First-principles data

[r2SCAN+rVV10 with HSE06 band edges] B3 MgTe, substitutional Sc impurity at the Mg site: emission width at 300 K (hole capture at charge 0) = 0.31 eV
[rVV10] monoclinic Cd1 Cl6 Ta2 (C2/m), at the lattice parameters of V2CdCl6: density of states within about 0.2 eV of the Fermi level = 0.346 states/eV per atom